First-principles data

Ba4SnI4 (C2/m) / r2SCAN+rVV10 / enthalpy of formation -1.6 eV/atom